{"formula": "K2RaPb4", "sg": "C2/c", "xc": "DFT-r2SCAN", "Vzz(K) [×10²¹ V/m²]": 1.62, "EFG asymmetry parameter η at the K site": 0.63, "unsigned quadrupole coupling constant (QCC) of K [MHz]": 2.36, "highest nuclear quadrupole resonance frequency of potassium [MHz]": 1.26, "Vzz(Ra) [×10²¹ V/m²]": -7.98}
{"formula": "hexagonal Mn4GaAlN2", "sg": "P-6m2", "xc": "PET-OMat-S (machine-learned potential)", "stiffness matrix element C44 [GPa]": 83.19, "Hill-averaged Poisson ratio": 0.274, "longitudinal wave speed cL in a polycrystal [km/s]": 6.300, "vt (polycrystal) [km/s]": 3.514, "θD from elastic constants [K]": 524.4}
{"formula": "Zr2Bi", "sg": "I4/mmm", "xc": "DFT-r2SCAN", "enthalpy of formation [eV atom⁻¹]": -0.42}
{"formula": "Fm-3m LiBr(100)/P2_1/m HfSe3(001)", "xc": "r²SCAN+rVV10", "interface separation energy [J/m²]": 0.227, "shortest film–substrate distance [angstrom]": 3.42, "interfacial dipole shift [eV]": 0.184}
{"formula": "orthorhombic La4InSbN", "sg": "Cmcm", "xc": "r²SCAN+rVV10", "net magnetization [T]": 0.037, "spin polarization at the Fermi level [%]": 15}
{"formula": "Sr4GeSe5", "sg": "I4", "xc": "DFT-PBEsol", "enthalpy of formation [eV atom⁻¹]": -1.68}
{"formula": "TaMoInC", "sg": "P-6m2", "xc": "DFT-PBEsol", "intrinsic resistivity at 300 K [μΩ-cm]": 31.7}
{"formula": "monoclinic Ca2AgAl6", "sg": "C2/m", "xc": "DFT-r2SCAN", "average Bader volume per Ca atom [Å^3]": 14.5, "average Bader volume per Ag atom [Å^3]": 29.6, "average Bader volume per Al atom [Å^3]": 20.6}
{"formula": "monoclinic Ca2HfVO6", "sg": "C2/m", "xc": "r²SCAN+U", "magnetic transition temperature (MFA) [K]": 25, "Weiss constant θ [K]": -23}
{"formula": "tetragonal Mg2PdPt3Si4", "sg": "P-4m2", "xc": "DFT-r2SCAN", "density of states at the Fermi level with spin-orbit coupling [per eV per atom]": 0.42}
{"formula": "orthorhombic La2NTe", "sg": "Cccm", "xc": "r²SCAN+rVV10 shifted to the HSE06 gap", "computed optical absorption onset relative to Eg [eV]": 0.28, "direct absorption edge (α = 10 μm⁻¹) [eV]": 1.29, "absorption coefficient at 589 nm from direct transitions [per μm]": 13, "ideal solar cell efficiency η (thickness L = 0.5 μm, direct absorption) [%]": 8.8}
{"formula": "orthorhombic NdCuGe2", "sg": "Cmcm", "case": "(001) face, NdCuGe2-terminated, with NdCuGe2 beneath", "xc": "DFT-r2SCAN", "displacement of surface neodymium atoms away from the middle of the slab [angstrom]": -0.16, "displacement of surface copper atoms away from the middle of the slab [angstrom]": -0.10, "displacement of surface germanium atoms away from the middle of the slab [angstrom]": 0.03}
{"formula": "KScS2", "sg": "R-3m", "case": "at 300 K", "xc": "DFT-r2SCAN", "κph [W m⁻¹ K⁻¹]": 6.1, "lattice contribution to thermal conductivity in the isotopically pure limit [W m⁻¹ K⁻¹]": 6.2, "lattice thermal conductivity κL for 100 nm grains [W m⁻¹ K⁻¹]": 4.7, "lattice thermal diffusivity [mm²/s]": 3.7, "volumetric heat capacity at constant volume [MJ/(m³ K)]": 1.66, "Cv-weighted anharmonic phonon linewidth as % of frequency": 1.4}
{"formula": "tetragonal Mg5SeS4", "sg": "I4/mmm", "case": "temperature: 300 K", "xc": "DFT-r2SCAN", "intragranular κ_lat along the a axis (grain size 100 nm) [W m⁻¹ K⁻¹]": 5.6, "lattice thermal conductivity κL of an individual 100 nm crystallite along the b axis [W m⁻¹ K⁻¹]": 5.6, "grain-interior phonon thermal conductivity parallel to c at 100 nm grain size [W m⁻¹ K⁻¹]": 2.4}
{"formula": "monoclinic K2PuO2Cl4", "sg": "C2/m", "xc": "r²SCAN+rVV10", "hole mass along the b-axis [m0]": 1.5, "m* of holes at 27° from the normal to (001) [m0]": 2.4, "hole effective mass mh* at 3° to the [101] axis [m0]": 6.5}
{"formula": "triclinic C12H16I3KMnO15", "sg": "P1", "xc": "r²SCAN+U+rVV10 shifted to the HSE06 gap", "direct absorption edge (α = 10 μm⁻¹) [eV]": 3.57, "absorption coefficient at 589 nm from direct transitions [per μm]": 0.00}